Simulation summary

ZnFe2Se4 (C2/m) was studied in HSE06 hybrid DFT, where its density of states within about 0.2 eV of the Fermi energy equals 0.345 states/eV per atom, its spin polarization around the Fermi energy equals 99.86 % and its largest local magnetic moment (spin contribution) equals 3.349 Bohr magnetons. P3121 GeO2(10-11) on Cmcm InI(010) was studied in r²SCAN+rVV10, where its work of separation W_sep equals 0.63 J m-2, its shortest film–substrate distance equals 2.11 Å and its interfacial dipole energy equals 0.80 eV. Li₃AmBr₆ (C2, No. 5) was studied in r²SCAN+rVV10 shifted to the HSE06 gap, where its 589 nm refractive index for polarization 11° off the c-axis equals 1.86, its refractive index at 589 nm for light polarized along b equals 1.88 and its index of refraction at 589 nm along a principal axis tilted 32° from a equals 1.88. Within r²SCAN+rVV10 shifted to the HSE06 gap, NaCd₂AlSe₄ (I4̄2m, No. 121) is found to have a n_o(589 nm) of 2.46 and a refractive index n_c at 589 nm of 2.45.